Computed values

crystal  space group  case  theory  100 × F_cubic/F_harmonic at classical thermal displacements  % of heat-carrying phonon scattering from 4ph processes  coherences' conductivity κ_C as a percentage of total lattice thermal conductivity
barium gadolinium silver sulfide (BaGdAgS3)  Cmcm  300 K  r2SCAN+rVV10  20  12  5
Heusler Co2MnSi  Fm-3m  at 300 K  r²SCAN  13  8  1
ZnGeN2  I-42d  at 300 K  r²SCAN  14  4  1
SnTeSe4  C2/m  300 K  r2SCAN+rVV10  17  6  4